formula  space group  method  bulk elastic modulus [GPa]
Sr₃O₂(PO₄)  Cmc2₁, No. 36  r2SCAN  61
NiGa₂TeO₆  C2/c, No. 15  r2SCAN+U  117
CoAs₂  P2₁/c, No. 14  r2SCAN  142
Ba₂Fe₄OS₅  P2₁, No. 4  r2SCAN  28
AgInSn  P4₂/mmc, No. 131  PBEsol  64
LaHfNi2Si2  P-3m1  r2SCAN  124
Sr₂ZnSi  P2₁/m, No. 11  r2SCAN  35
In₂BiTe  R3̄m, No. 166  r2SCAN+rVV10  51
ordered Ta₁.₅Nb₀.₅Mo  P4/mmm, No. 123  r2SCAN  217
CdMnGe  P4/nmm  MACE-MPA-0 (machine-learned potential)  61
Co₄Al₃Sn  P4/mmm, No. 123  HSE06  193
VNi4Al5  P4/mmm  r2SCAN  155
SrGaNbO₅  C2/c, No. 15  r2SCAN  115
YFe₃  P6₃/mmc, No. 194  r2SCAN  111
C₂₄H₂₈Nd₂O₂₆  P1̄, No. 2  r2SCAN+rVV10  32
Ru₂RhAl₃  Cmmm, No. 65  r2SCAN  219